{"compound": "CePO4Cl", "space_group": "C2/m", "method": "r²SCAN", "energy offset between the first and second valence bands [eV]": 0.13}
{"compound": "C14H11NO", "space_group": "P2_1", "method": "r2SCAN+rVV10", "elastic stiffness C11 [GPa]": 11.1, "elastic stiffness C12 [GPa]": 7.0, "elastic stiffness C13 [GPa]": 10.5, "elastic stiffness C22 [GPa]": 41.9, "elastic stiffness C23 [GPa]": 8.0, "elastic stiffness C33 [GPa]": 19.6}
{"compound": "Ca3GeSe4", "space_group": "Pmm2", "method": "r2SCAN+rVV10", "root-mean-square displacement of Ca along one axis at 0 K [Å]": 0.051, "root-mean-square displacement of Ge along one axis at 0 K [Å]": 0.054, "root-mean-square displacement of Se along one axis at 0 K [Å]": 0.044}
{"compound": "U3Np2P2", "space_group": "C2/m", "method": "r²SCAN", "worst-axis ρ_0λ [×10⁻¹⁶ Ω m²]": 86.3}
{"compound": "ZnTe", "space_group": "F-43m", "method": "r2SCAN+rVV10 and r2SCAN", "remark": "signs depend on the cell's orientation", "piezoelectric strain tensor component d14 [pC/N]": -1.6, "experimental value": "piezoelectric coefficient d14 = 0.9 pC/N (single crystal)"}
{"compound": "Tl3PrS3", "space_group": "P21/m", "method": "r2SCAN+rVV10", "effective mass of electrons along the crystallographic b axis [m₀]": 0.25, "electron effective mass m_e* at 15° from the (001) normal [m₀]": 0.30, "m_e* (15° from [100]) [m₀]": 0.60}
{"compound": "VTlAgF6", "space_group": "F-43m", "method": "PBEsol", "average DOS within approximately ±0.2 eV of the Fermi level [states/eV per atom]": 0.915, "electron spin polarization in an energy window around E_F [%]": 100, "largest on-site spin moment [Bohr magnetons]": 0.783}
{"compound": "CoWSi", "space_group": "Pnma", "method": "r²SCAN", "max. atomic-sphere spin moment m_s [Bohr magnetons]": 0.36, "average spin splitting within 1 eV below the valence band maximum [eV]": 0.034, "mean spin splitting ⟨ΔE_s⟩ of the empty bands (lowest 1 eV) [eV]": 0.040, "highest degree of spin polarisation of an electric current [%]": 19, "relative energy of the lowest-lying non-altermagnetic spin structure (lowest altermagnet taken as zero) [meV per magnetic atom]": -10}
{"compound": "ZrMg4N4", "space_group": "P-1", "system": "Mg on the Zr site (Mg_Zr), in the growth that favours it most", "method": "r2SCAN with HSE06 band edges", "defect formation energy E^f for a mid-gap Fermi level [eV]": 2.16}
{"compound": "BaSr3Ti4O12", "space_group": "P4/mmm", "system": "(101) surface, ending in half a plane of SrO over TiO2, SrO, TiO2 and BaO", "method": "r²SCAN", "average surface stress (f_xx + f_yy)/2 (positive in tension) [N/m]": 0.5}
{"compound": "CrGe", "space_group": "Amm2", "method": "r²SCAN", "net spin moment [μ_B/atom]": 0.00}
{"compound": "CuClI", "space_group": "C2/m", "system": "free-standing 2D crystal, 1 layer", "method": "rev-vdW-DF2", "average DOS within approximately ±0.2 eV of the Fermi level [states/eV per atom]": 0.752}
{"compound": "RhNdSi2", "space_group": "Cmcm", "method": "r²SCAN", "ω_p (E ∥ a) [eV]": 5.3, "ω_p (E ∥ b) [eV]": 3.0, "ħω_p,c [eV]": 6.0}
{"compound": "ZnAlF5·2H2O", "space_group": "Imma", "method": "the Bethe-Salpeter equation for an X-ray absorption spectrum (on r2SCAN's bands)", "remark": "at one of F's 2 sites", "σ_abs at the first F K-edge XAS peak (BSE) [Mb]": 0.89}
{"compound": "Cs2KTiF6", "space_group": "Immm", "method": "r2SCAN+U shifted to the HSE06 gap", "static refractive index n(0)": 1.51, "high-frequency relative permittivity": 2.28, "real refractive index (589 nm)": 1.52, "long-wavelength refractive-index anisotropy": 0.005, "optical anisotropy Δn (589 nm)": 0.005, "reciprocal dispersive power": 78}
{"compound": "monoclinic AlGaO3", "system": "electron carriers", "method": "r2SCAN with spin–orbit coupling", "(PF/τ)_max (300 K) [×10¹⁰ W/(m K² s)]": 2.4, "(PF/τ)_max (600 K) [×10¹⁰ W/(m K² s)]": 6.7, "(PF/τ)_max (900 K) [×10¹⁰ W/(m K² s)]": 12}